Within HSE06 + spin-orbit coupling, holes in rocksalt lanthanum bismuthide is found to have a thermoelectric power at 900 K and a carrier density of 1e+18 cm⁻³ of -21 uV/K, a thermoelectric power at 900 K and a carrier density of 1e+19 cm⁻³ of -21 uV/K, a thermoelectric power at 900 K and a carrier density of 1e+20 cm⁻³ of -17 uV/K and a thermoelectric power at 900 K and a carrier density of 1e+21 cm⁻³ of 39 uV/K.